First-principles data

With rev-vdW-DF2, we obtain for monoclinic Ge4S2SeTe (#6) a unit-cell volume (8 atoms) of 190.2 Å³.
With LDA, we obtain for orthorhombic ordered Ta0.5Nb0.5N (#44) a unit-cell volume (8 atoms) of 84.06 Å³.
Calculations on monoclinic S3SeTe2Zn6 (#8) with PBEsol yield a unit-cell volume (24 atoms) of 538.9 Å³ and a volume per atom of 22.46 Å³.
Calculations on ABW-type AlO4RbSi with r2SCAN yield a unit-cell volume (28 atoms) of 429.2 Å³.
With r2SCAN, we obtain for Ti3Cu2 (I4/mmm) a unit-cell volume of 147.4 Å³ and a number of atoms in the cell of 10.
Calculations on orthorhombic cordierite Al4Mg2O18Si5 with r2SCAN yield a unit-cell volume (116 atoms) of 1557 Å³.
Calculations on monoclinic HgPb2S5Sn2 (#8) with PBEsol yield a unit-cell volume (20 atoms) of 479.9 Å³.
With LDA, we obtain for fcc lithium metal a unit-cell volume of 74.94 Å³ and a number of atoms in the cell of 4.